CrSnSbO<sub>6</sub> in P-31c, #163 by r2SCAN+U -> Cr-site V<sub>zz</sub> 0.38 ×10²¹ V/m², quadrupole asymmetry parameter for chromium 0.01, Cr quadrupolar coupling magnitude 1.36 MHz, max. NQR freq. (Cr) 0.682 MHz, Sn-site V<sub>zz</sub> -0.70 ×10²¹ V/m², quadrupole asymmetry parameter for tin 0.00
ReO<sub>2</sub> in Pbcn, #60 by r²SCAN -> root-mean-square displacement of Re along one axis at 0 K 0.022 Å, root-mean-square displacement of O along one axis at 0 K 0.048 Å
YSc<sub>2</sub>MgRh<sub>4</sub> in R-3m, #166 by r²SCAN -> density of states at the Fermi energy 0.30 per eV per atom
Hf4RhIn in P4/mmm by r²SCAN -> ρλ along the worst axis 45.0 ×10⁻¹⁶ Ω m²
RbMnZrF<sub>7</sub> in Cmcm, #63 by r2SCAN+U -> shortest Zr–F distance 2.03 Å, shortest Mn–F distance 2.13 Å, shortest Rb–F distance 2.91 Å
Cu<sub>4</sub>In<sub>3</sub>AlSe<sub>8</sub> in P1, #1 by r²SCAN -> elastic stiffness constant C<sub>11</sub> 83.7 GPa, elastic stiffness constant C<sub>12</sub> 53.6 GPa, elastic stiffness constant C<sub>13</sub> 53.4 GPa, elastic stiffness constant C<sub>22</sub> 97.1 GPa, elastic stiffness constant C<sub>23</sub> 41.0 GPa, elastic stiffness constant C<sub>33</sub> 96.5 GPa
BeTe(110) covered by Cr by r2SCAN with HSE06 band edges (remark: this method failed a lab check: a barrier's change between two contacts on one III–V crystal; this method failed a lab check: a barrier's change between two nitrides or other such compounds on Si or Ge) -> n-type SBH 1.10 eV, p-type SBH 1.30 eV
BaZrN<sub>2</sub> in P4/nmm, #129 by GGA-PBEsol -> ΔH<sub>f</sub> -1.43 eV/atom
Ir(111) on LaScO3(001) (orthorhombic perovskite structure) by r2SCAN+rVV10 (remark: this method failed a lab check: a work of adhesion's change between two substrates) -> work of separation W<sub>sep</sub> 1.58 J/m^2, W<sub>ad</sub> (capped at 2γ_metal) 1.58 J/m^2, angle of contact 117 degrees
KSrNbSe<sub>4</sub> in P2<sub>1</sub>/m, #11 by r2SCAN+rVV10 -> VB1–VB2 splitting 0.01 eV
WAl5 in P6322 by r²SCAN -> Al–Al nearest-neighbor distance 2.73 Å, shortest W–Al distance 2.73 Å
colquiriite-type LiCaNiF<sub>6</sub> by r2SCAN+U -> largest local spin moment inside an integration sphere 2.24 μB
rhombohedral SmOF, chlorine dopant on an oxygen site, growth conditions giving the lowest defect formation energy by r2SCAN with HSE06 band edges -> energy of formation for net charge +1 with the electron chemical potential at the VBM -2.48 eV, energy of formation for net charge -1 with the electron chemical potential at the VBM 8.23 eV
CdO(100)/BP(110) interface by r2SCAN+rVV10 -> work of separation W<sub>sep</sub> 1.61 J/m^2, shortest interfacial contact distance 1.45 Å
Y<sub>4</sub>AsTeSe<sub>2</sub> in P2/m, #10 by r2SCAN+rVV10 -> yttrium 4d occupation number per atom 2.2, arsenic 4s occupation number per atom 1.5, barycentre of the filled part of the As 4s band referenced to the Fermi energy -11.58 eV, arsenic 4p occupation number per atom 3.9, barycentre of the filled part of the As 4p band referenced to the Fermi energy -3.45 eV, tellurium 5s occupation number per atom 1.6
amorphous Hf<sub>0.7</sub>Ba<sub>0.3</sub>O<sub>x</sub> by r2SCAN+rVV10 (remark: a learned potential made the glass) -> electronic dielectric constant 3.86, ε(0) 17.3
Ti<sub>3</sub>TaNb<sub>2</sub>W<sub>3</sub>Al<sub>3</sub> in Imm2, #44 by r²SCAN -> ΔH<sub>mix</sub> relative to TiNbWAl (F-43m) and TiTaWAl (F-43m) -0.137 meV per atom
HfV<sub>2</sub>Pd<sub>9</sub> in I4/mmm, #139 by r2SCAN + spin-orbit coupling -> magnetocrystalline anisotropy constant 0.14 MJ/m³, magnetic anisotropy energy (MAE) 0.077 meV per magnetic atom
SrPd<sub>3</sub>O<sub>4</sub> in Pm-3n, #223 by r²SCAN -> wavelength at the reflectance minimum 560 nm, reflectivity at the dip 31 %
Sc<sub>6</sub>NiIn<sub>2</sub> in P-62m, #189 by r²SCAN -> scandium 3d occupation number per atom 1.8, barycentre of the filled part of the Sc 3d band referenced to the Fermi energy -1.27 eV, nickel 3d occupation number per atom 8.8, barycentre of the filled part of the Ni 3d band referenced to the Fermi energy -2.24 eV, indium 5s occupation number per atom 1.3, barycentre of the filled part of the In 5s band referenced to the Fermi energy -5.73 eV
KGdTa<sub>2</sub>O<sub>7</sub> in P4/mmm, #123 by r²SCAN -> electron effective mass 0.55 m_e
LiIn2RuO6 in R3 by r²SCAN -> volume 11.6 Å³ per atom
Ta<sub>2</sub>O<sub>5</sub> in Pmma, #51, holes by r2SCAN + spin-orbit coupling -> peak relaxation-time-normalized power factor at 300 K 7.0 ×10¹⁰ W/(m K² s), peak relaxation-time-normalized power factor at 600 K 19 ×10¹⁰ W/(m K² s), peak relaxation-time-normalized power factor at 900 K 32 ×10¹⁰ W/(m K² s)
Y<sub>2</sub>PtSe<sub>5</sub> in P2<sub>1</sub>/m, #11 by r2SCAN+rVV10 -> ΔH<sub>f</sub> -1.43 eV/atom